DFT results

Task: estimate the r2SCAN result for Au3Ca in P63/mmc, #194.
Answer: 5d orbital population per Au atom (occupied states) 9.8 and mean energy of the filled gold 5d states measured from the Fermi level -4.36 eV

Task: estimate the r²SCAN with HSE06 band edges result for Sm on Sc's site in Sc3GaO6 in R-3.
Answer: E_ZPL (electron capture, initial charge +1) 5.65 eV, reorganisation energy λ for electron capture by a centre of charge +1 1.06 eV, average phonon energy ⟨ħω⟩ for electron trapping at a defect of charge +1 65 meV, lower bound on the electron–phonon coupling strength (Huang–Rhys S) for electron capture at defect charge +1 16.2, classical barrier for nonradiative electron capture in the +1 charge state 4.96 eV and luminescence band maximum for radiative capture of an electron by the defect with charge +1 4.59 eV

Measurements on BiPO4 (monoclinic, P21/c) find a formation enthalpy of -2.026 eV/atom.
Q: What does PBEsol+D3 give for bismuth phosphate (BiPO4) in Cmcm, #63?
A: The ΔHf is -2.03 eV/atom.

Q: What does HSE06 give for V2In2O7 in Cm, #8?
A: The largest magnitude of the magnetisation integrated over one V-centred atomic sphere is 0.79 μB.

Task: estimate the PBEsol result for Sr4SbTe2Cl in I4/mmm, #139 (+1.2% (100) biaxial strain).
Answer: E(ε) − E(0) 2.397 meV/atom and average in-plane normal stress (+ tensile, − compressive) 0.887 GPa

Q: What does r2SCAN give for Al2CuLa in Cmcm, #63?
A: The ΔHf is -0.46 eV/atom.

Task: estimate the r2SCAN result for HfTi4In in Cmmm.
Answer: V/N 18.8 A^3/atom

Task: estimate the r²SCAN+rVV10 with HSE06 band edges result for S on N's site in C12H16CaK2N12O16 in C2/m (site 4g at 0 0.15 0, in equilibrium with the phases into which the crystal would decompose) (remark: further charges may be stable).
Answer: formation energy at the VBM for charge state 0 4.12 eV and formation energy at the VBM for charge state -1 7.82 eV

Task: estimate the r2SCAN result for RhVSi in Pnma, #62.
Answer: bulk modulus B 188 GPa

Q: What does r²SCAN0 give for rubidium hexafluoroplumbate (Rb2PbF6) in P-3m1, #164?
A: The calculated smallest direct band-gap energy Eg,dir is 7.15 eV, the D_calc is 5.27 g/cm3 and the formation energy ΔEcp relative to the most competing phases is -57 meV/atom.

Q: What does r²SCAN with HSE06 band edges give for Au/Cd2SeTe(001) (remark: this method failed a lab check: a barrier's change between two contacts on one III–V crystal; this method failed a lab check: a barrier's change between two nitrides or other such compounds on Si or Ge)?
A: The Ec − EF at the interface is 0.21 eV and the EF − Ev at the interface is 0.88 eV.

Q: What does r²SCAN shifted to the HSE06 gap give for PdFr3F5 in P4/mbm, #127?
A: The lowest photon energy with direct absorption coefficient α_dir ≥ 1 μm⁻¹ is 4.73 eV, the calculated energy difference ΔE (absorption onset minus band gap) is 0.05 eV, the lowest photon energy with direct absorption coefficient α_dir ≥ 10 μm⁻¹ is 7.04 eV, the α at 589 nm (direct transitions only) is 0.00 per μm and the ideal solar cell efficiency for a 0.5 μm thick absorber with direct absorption only is 0.0 %.

Task: estimate the r2SCAN result for ZnAuPd2 in Fm-3m, #225.
Answer: ε″ (interband, 3 eV) 8.9 and ε″ (interband, 5 eV) 5.7

Task: estimate the r2SCAN result for ZrNbC2 in P-3m1.
Answer: bulk modulus B 269 GPa

Q: What does r²SCAN+rVV10 give for TiSeTe in P3m1 (on the lattice of MnSeTe)?
A: The lowest optical-branch frequency at the BZ center (negative for an imaginary mode) is 122.2 1/cm.

Task: estimate the HSE06 result for Mo6B3C in Amm2, #38.
Answer: lowest optical-branch frequency at the BZ center (negative for an imaginary mode) 132.6 1/cm

Q: What does r²SCAN+rVV10 give for amorphous In19Ge13Se68 (remark: a learned potential made the glass)?
A: The harmonic lattice specific heat CV at 500 K is 0.288 J/(g K) and the harmonic lattice specific heat CV at 600 K is 0.290 J/(g K).

Q: What does rVV10 give for Nb4Ti4Se3S in I4mm, #107?
A: The V/N is 18.8 A^3/atom.

Task: estimate the r2SCAN result for Sc4Bi2PSe in P2/m.
Answer: reflectance (λ = 450 nm) 45 %, reflectance (λ = 550 nm) 42 %, reflectance (λ = 633 nm) 40 % and reflectance (λ = 650 nm) 40 %

Q: What does r²SCAN+rVV10 give for Ba3Al2As4 in Pnma?
A: The band-gap shift per unit pressure is -20.5 meV/GPa, the calculated V(dE_g/dV) is 0.87 eV, the calculated derivative of the smallest direct gap with respect to ln V is 0.87 eV and the hydrostatic bulk modulus is 42.5 GPa.

Q: What does r²SCAN+rVV10 give for C8H15NO6 in P21?
A: The EFG Vzz (N) is -6.86 ×10²¹ V/m², the ηQ(N) is 0.36, the magnitude of e²qQ/h at the N site is 3.39 MHz and the highest N NQR frequency is 2.85 MHz.

Task: estimate the r2SCAN result for YNi2Al9 in I41/amd.
Answer: bulk modulus B 107 GPa

Task: estimate the r²SCAN+rVV10 with HSE06 band edges result for a PtSeS/MoSeTe heterobilayer.
Answer: CBO (top layer relative to the bottom layer) -1.001 eV

Task: estimate the HSE06 + SOC result for hole transport in MoSc2Ba3O9 in P-3m1, #164.
Answer: Seebeck coefficient at room temperature and a carrier concentration of 1e+18 cm⁻³ 682 μV K⁻¹, Seebeck coefficient at room temperature and a carrier concentration of 1e+19 cm⁻³ 485 μV K⁻¹, Seebeck coefficient at room temperature and a carrier concentration of 1e+20 cm⁻³ 302 μV K⁻¹ and Seebeck coefficient at room temperature and a carrier concentration of 1e+21 cm⁻³ 152 μV K⁻¹